r²SCAN and r²SCAN+rVV10 predicts that SrAsS₃ (P2₁/c) has an ε(0) of 9.
DFT-PBEsol gives Sc₂Ag₄Cu₂B (I4/mmm) (using the Sc₂Rh₄Cu₂B cell parameters) a mean density of states in a window of roughly ±0.2 eV centred on EF of 0.666 states/eV per atom.
DFT-PBEsol predicts that Sr₄PdCuZn₂ (P6̄m2) has a volume per atom of 32 A^3/atom.
r²SCAN+rVV10 predicts that NaPu₂Te₃ (Immm) has a magnetic moment at the Pu site of 5.24 μB.
DFT-r2SCAN gives lanthanum calcium oxoborate (Ca₄LaO(BO₃)₃) (Cm) (remark: signs depend on the cell's orientation) a lattice contribution to the linear electro-optic coefficient r42 of -1.65 pm/V, a lattice contribution to the linear electro-optic coefficient r33 of 0.98 pm/V, a lattice contribution to the linear electro-optic coefficient r21 of -0.49 pm/V, a lattice contribution to the linear electro-optic coefficient r31 of 0.72 pm/V, a lattice contribution to the linear electro-optic coefficient r53 of 0.68 pm/V and a lattice contribution to the linear electro-optic coefficient r11 of 0.73 pm/V.
r²SCAN+rVV10 with HSE06 band edges gives a chlorine vacancy in CuHgSCl (Pmma) (site multiplicity 2, Wyckoff letter e, coordinates 0.25 0 0.06) a trap level Et − Ev (+/−) of 0.99 eV and a trap depth Ec − Et (+/−) of 1.06 eV.
DFT-r2SCAN predicts that Fr₃KTe₂O₈ (P3̄m1) has a mn* parallel to the (001) plane of 0.56 m₀ and an electron effective mass along c of 0.46 m₀.
DFT-r2SCAN predicts that RbMgInO₃ (Cmcm) has an average Bader volume per Rb atom of 22.4 Å3, an average Bader volume per Mg atom of 5.0 Å3, an average Bader volume per In atom of 12.9 Å3 and an average Bader volume per O atom of 15.9 Å3.
DFT-PBEsol predicts that Cu₃S₂Se (R3m) has a C33 of 150.8 GPa, a C44 of 16.95 GPa, a ν (Hill average) of 0.416, a longitudinal sound velocity vl (polycrystalline) of 4.623 km s⁻¹, a polycrystalline shear wave velocity of 1.756 km s⁻¹ and a θD from the mean sound velocity of 227.6 K.
DFT-r2SCAN predicts that Sc₂VPt₉ (P4/mmm) has a Curie temperature TC of 185 K, a MFA critical temperature Tc of 375 K, a Weiss constant θ of 375 K and a width of the magnon spectrum of 311 meV.
PBE0 gives a tantalum–strontium defect pair (Ta_Hf–Sr_Hf) in ordered Hf₀.₅Zr₀.₅O₂ (Pc) (ordered alloy structure) a binding energy (isolated defects minus complex) for Sr_Hf′′ + Ta_Hf• -> (Sr_Hf–Ta_Hf)′ of 0.47 eV, a binding energy (isolated defects minus complex) for Sr_Hf′′ + Ta_Hf× -> (Sr_Hf–Ta_Hf)′′ of 0.10 eV and a binding energy (isolated defects minus complex) for Sr_Hf′′ + Ta_Hf′ -> (Sr_Hf–Ta_Hf)′′′ of -0.10 eV.
r²SCAN+rVV10 predicts that tungsten sulfide selenide (WSeS) (P6̄m2) has a formation energy of -0.8 eV per atom.